Calculated properties

Formula, Space group, Functional, Result
Ba3Pt2Bi4, C2/m, r2SCAN+rVV10, nearest neighbours (Pt–Bi) 2.70 Å; nearest neighbours (Ba–Pt) 3.33 Å; nearest neighbours (Ba–Bi) 3.46 Å
triclinic CH2P4, "P1, #1", rSCAN, theoretical smallest direct gap 1.910 eV